Computed values

GaBP2 (P-4m2), -1.5% biaxial strain in the (001) plane | PBEsol on HSE06 bands + spin-orbit coupling (remark: doubtful) | mean μe in the strained plane at room temperature 940.3 cm² V⁻¹ s⁻¹ | out-of-plane hole mobility at room temperature (normal to the strain plane) 744.4 cm² V⁻¹ s⁻¹